DFT results

CaCu2Si in R3m, #160
functional: r2SCAN meta-GGA
energy above the hull (EAH): 53 meV per atom
cohesion energy: 3.93 eV/atom
density of states at the Fermi level: 0.42 per eV per atom
γ_band: 3.92 mJ/(mol K²)
crystal density: 4.42 g/cm3

ScZr5 in Cmmm
functional: r2SCAN meta-GGA
energy above the hull (EAH): 84 meV per atom
cohesion energy: 5.35 eV/atom
density of states at the Fermi level: 1.49 per eV per atom
γ_band: 21.06 mJ/(mol K²)
crystal density: 5.93 g/cm3

Li2Mg2Si4O11 in P-1, #2
functional: r2SCAN meta-GGA
phonon entropy at 50 K: 11 J/(mol K)
phonon entropy at 100 K: 53 J/(mol K)
phonon entropy at 200 K: 169 J/(mol K)
phonon entropy at 298 K: 277 J/(mol K)
phonon entropy at 600 K: 532 J/(mol K)
phonon entropy at 1000 K: 752 J/(mol K)

SrAl2Ge2 in P-3m1
functional: r2SCAN meta-GGA
phonon entropy at 50 K: 13.5 J/(mol K)
phonon entropy at 100 K: 49.0 J/(mol K)
phonon entropy at 200 K: 111.5 J/(mol K)
phonon entropy at 298 K: 156.0 J/(mol K)
phonon entropy at 600 K: 239.5 J/(mol K)
phonon entropy at 1000 K: 302.5 J/(mol K)

ZrTiZnGa in I-4m2
functional: PBEsol+DMFT
Sommerfeld coefficient γ: 9.456 mJ/(mol K²)

Ti5Mo3 in Pmm2, #25
functional: r2SCAN meta-GGA
energy above the hull (EAH): 60 meV per atom
cohesion energy: 5.07 eV/atom
density of states at the Fermi level: 1.42 per eV per atom
γ_band: 26.72 mJ/(mol K²)
crystal density: 6.69 g/cm3

UCo2Ge2 in I4/mmm
functional: r2SCAN meta-GGA
energy above the hull (EAH): 0.0 meV per atom
cohesion energy: 4.94 eV/atom
density of states at the Fermi level: 0.49 per eV per atom
γ_band: 5.80 mJ/(mol K²)
crystal density: 10.39 g/cm3
formation energy E_f calculated with spin–orbit coupling (SOC): -0.411 eV/atom
expt.: Sommerfeld coefficient = 34 mJ/(mol K²) (LT, ThCr2Si2 type)

Au5CdAl2 in Immm
functional: r2SCAN meta-GGA
energy above the hull (EAH): 8 meV per atom
cohesion energy: 3.46 eV/atom
density of states at the Fermi level: 0.30 per eV per atom
γ_band: 5.60 mJ/(mol K²)
crystal density: 12.92 g/cm3
formation energy E_f calculated with spin–orbit coupling (SOC): -0.304 eV/atom

CaMg3Te4 in Pm-3m, #221
functional: PET-OMAD-S (machine-learned potential)
mean coefficient of linear thermal expansion at T = 300 K: 24.36 ppm/°C
Grüneisen parameter at 300 K: 2.187
Cp at 300 K: 201.92 J/(mol K)
entropy at 298.15 K: 329.52 J/(mol K)

Ba2Ga in Pnma
functional: r2SCAN meta-GGA
energy above the hull (EAH): 23 meV per atom
cohesion energy: 2.62 eV/atom
density of states at the Fermi level: 1.08 per eV per atom
γ_band: 7.65 mJ/(mol K²)
crystal density: 4.68 g/cm3

HfAuSi in Cmcm
functional: r2SCAN meta-GGA
energy above the hull (EAH): 72 meV per atom
cohesion energy: 5.35 eV/atom
density of states at the Fermi level: 0.36 per eV per atom
γ_band: 2.58 mJ/(mol K²)
crystal density: 13.06 g/cm3
formation energy E_f calculated with spin–orbit coupling (SOC): -0.549 eV/atom

CoPt6In in P4/mmm, +1% biaxial strain in the (001) plane, other dimensions held
functional: PBEsol+DMFT
remark: not the ground state
Sommerfeld coefficient γ: 79.296 mJ/(mol K²)

Y2MgAu2 in P4/mbm
functional: r2SCAN meta-GGA
energy above the hull (EAH): 18 meV per atom
cohesion energy: 4.17 eV/atom
density of states at the Fermi level: 0.95 per eV per atom
γ_band: 11.15 mJ/(mol K²)
crystal density: 8.37 g/cm3
formation energy E_f calculated with spin–orbit coupling (SOC): -0.843 eV/atom

Ni2Pd2Au in Pmmm, #47, 1/1 superlattice
functional: PBEsol+DMFT
Sommerfeld coefficient γ: 57.30 mJ/(mol K²)

TaTiVZrS8 in P2/m, #10
functional: PBEsol+DMFT
Sommerfeld coefficient γ: 60.59 mJ/(mol K²)

HfRu5Ga4 in P4/mmm, #123
functional: r2SCAN meta-GGA
energy above the hull (EAH): 55 meV per atom
cohesion energy: 5.35 eV/atom
density of states at the Fermi level: 0.65 per eV per atom
γ_band: 15.3 mJ/(mol K²)
crystal density: 11.26 g/cm3
formation energy E_f calculated with spin–orbit coupling (SOC): -0.433 eV/atom

NiPtAl2 in Fm-3m, #225
functional: PBEsol+DMFT
Sommerfeld coefficient γ: 3.832 mJ/(mol K²)

YZrFe6B4 in Pmmm
functional: r2SCAN meta-GGA
energy above the hull (EAH): 170 meV per atom
cohesion energy: 5.47 eV/atom
density of states at the Fermi level: 0.49 per eV per atom
γ_band: 13.8 mJ/(mol K²)
crystal density: 6.98 g/cm3

Ru2Hf2C3 in C2/m, #12
functional: PBEsol+DMFT
Sommerfeld coefficient γ: 9.324 mJ/(mol K²)

Mn3PtN antiperovskite
functional: r2SCAN meta-GGA
energy above the hull (EAH): 0.0 meV per atom
cohesion energy: 4.69 eV/atom
density of states at the Fermi level: 0.35 per eV per atom
γ_band: 4.10 mJ/(mol K²)
crystal density: 9.77 g/cm3
formation energy E_f calculated with spin–orbit coupling (SOC): -0.650 eV/atom

Hf2GeN4 in Pnma, #62
functional: PET-OMat, harmonic, on a structure that the potential relaxed and DFT didn't
ω_upper/ω_lower of the lowest phonon gap (MLIP, 1 if none): 1.13
ZPE (MLIP): 70.8 meV per atom
vibrational entropy at 298 K from a machine-learning potential: 128.8 J/(mol K)

ScNi2Pt2Zn in Imm2, #44
functional: PBEsol+DMFT
Sommerfeld coefficient γ: 9.252 mJ/(mol K²)

In2Ga2P3Sb in Cmm2, #35
functional: GGA-PBEsol
lowest optical-branch frequency at the BZ center (negative for an imaginary mode): 55.48 cm^-1
mean coefficient of linear thermal expansion at T = 300 K: 4.822 ppm/°C
Grüneisen parameter at 300 K: 0.613
Cp at 300 K: 183.28 J/(mol K)
entropy at 298.15 K: 264.24 J/(mol K)

TlBa2Ca3Cu4O11 in Pmm2, #25
functional: r2SCAN meta-GGA
energy above the hull (EAH): 16 meV per atom
cohesion energy: 4.72 eV/atom
density of states at the Fermi level: 0.14 per eV per atom
γ_band: 7.1 mJ/(mol K²)
crystal density: 6.15 g/cm3
formation energy E_f calculated with spin–orbit coupling (SOC): -1.897 eV/atom

HfNbRuCu in Pmmm
functional: PBEsol+DMFT
Sommerfeld coefficient γ: 6.732 mJ/(mol K²)

V4Cu2CN in P-3m1, #164
functional: PBEsol+DMFT
Sommerfeld coefficient γ: 19.464 mJ/(mol K²)

Hg2Tl7 in P-3m1, #164
functional: r2SCAN meta-GGA
energy above the hull (EAH): 6 meV per atom
cohesion energy: 1.73 eV/atom
density of states at the Fermi level: 0.39 per eV per atom
γ_band: 8.28 mJ/(mol K²)
crystal density: 11.51 g/cm3
formation energy E_f calculated with spin–orbit coupling (SOC): 0.005 eV/atom

MoV2S6 in R-3, #148, ε_[11-20] = +0.8%, uniaxial
functional: PBEsol+DMFT
Sommerfeld coefficient γ: 20.808 mJ/(mol K²)

Ce2Ga2IBr in P3m1, #156
functional: r2SCAN+rVV10
energy above the hull (EAH): 3 meV per atom
cohesion energy: 4.26 eV/atom
density of states at the Fermi level: 0.09 per eV per atom
γ_band: 1.32 mJ/(mol K²)
crystal density: 5.80 g/cm3

VRuAs in P-62m, #189
functional: r2SCAN meta-GGA
energy above the hull (EAH): 30 meV per atom
cohesion energy: 5.05 eV/atom
density of states at the Fermi level: 0.55 per eV per atom
γ_band: 3.90 mJ/(mol K²)
crystal density: 8.59 g/cm3

MgGa4Sn in P-1
functional: r2SCAN meta-GGA
energy above the hull (EAH): 113 meV per atom
cohesion energy: 2.69 eV/atom
density of states at the Fermi level: 0.31 per eV per atom
γ_band: 4.32 mJ/(mol K²)
crystal density: 5.54 g/cm3
formation energy E_f calculated with spin–orbit coupling (SOC): 0.034 eV/atom

Tl2CdSiTe4 in I-42m, #121, element: Tl
functional: r2SCAN+rVV10, harmonic
ω_upper/ω_lower of the lowest phonon gap (r2SCAN, 1 if none): 1.12
vibrational zero-point energy at the r²SCAN level: 19.7 meV per atom
entropy of lattice vibrations at 298 K at the r2SCAN level: 404.0 J/(mol K)
average vibrational frequency of Tl (r2SCAN): 38 cm^-1
average force constant of the Tl atoms from the r2SCAN meta-GGA: 21 N/m
1D u_rms(Tl) at 0 K (r2SCAN): 0.0513 Å